MgFe3(P2O7)2 (P21/c) | r²SCAN+U | magnetic moment: 0.2 μB per atom
VMnPd4 (Pmmm) | r2SCAN | elastic constant (C44): 90.2 GPa | elastic constant (C55): 40.0 GPa | elastic constant (C66): 99.4 GPa
ScAu on InAlP2(110) | r2SCAN | interface energy: -0.17 J/m²
Cs4La3USe8 (R-3m) | r²SCAN+rVV10 | energy above hull: 1 meV/atom | cohesive energy: 4.69 eV/atom | density: 5.33 g/cm³ | formation energy with spin-orbit coupling: -1.968 eV/atom
Cs5FeO4 (P21/c) | r²SCAN+U+rVV10 | electron effective mass: 0.56 electron masses
La2ThTaO6Cl3 (Pm) | r2SCAN | mean Bader charge (La): 2.20 e | mean Bader charge (Th): 2.78 e | mean Bader charge (Ta): 2.94 e | mean Bader charge (O): -1.31 e | mean Bader charge (Cl): -0.75 e
Ba3Mg2Ag4 (C2/m) | r2SCAN | volume: 31 Å³ per atom
Ta2MoB2 (P4/mbm) | r2SCAN | electrons per atom (filled shells, Ta 5d): 3.8 | band centre from the Fermi level (filled shells, Ta 5d): -3.43 eV | electrons per atom (filled shells, Mo 4d): 5.2 | band centre from the Fermi level (filled shells, Mo 4d): -2.89 eV | electrons per atom (filled shells, B 2p): 2.6 | band centre from the Fermi level (filled shells, B 2p): -4.13 eV
K0.5Ag0.5Nb0.75Sb0.25O3/CaTiO3 heterostructure on a (001) SrTiO3 substrate | a dielectric-dependent hybrid with spin–orbit coupling (remark: this method failed a lab check: barrier for electrons) | electron barrier from the first layer into the second: 0.551 eV
CuZnCr4Te8 (F-43m) | r²SCAN+rVV10 | magnetic moment: 0.8 μB per atom
LiCr2S4 (Fd-3m) | r2SCAN | magnetic moment: 0.7 μB per atom
Ga2GeSe (I-42d), N on the Se site (N_Se) | r²SCAN with HSE06 band edges | transition level above valence band (0/-1): 0.03 eV | transition level below conduction band (0/-1): 1.17 eV
SmRhZn (Pnma) | r2SCAN | formation energy: -0.7 eV per atom
MgLaPd4In2(11-20) surface (R-3m), d_slab = 4.5 Å | LDA (remark: doubtful: it includes the strain energy of another functional's geometry) | surface energy: 1.2 J/m²
BeZnGe2As4 (I-42m), interstitial Li atom (Li_i) | a hydrogen-like model (on r²SCAN's band mass) (remark: a hydrogen-like estimate) | defect's donor level, below the conduction-band bottom: 0.01 eV | defect's deepest level, from the nearer band edge: 0.01 eV
hexagonal GaN(0001)A covered by ZrB2(0001) | r²SCAN+rVV10 | shortest distance across: 2.07 Å | interface dipole: -1.09 eV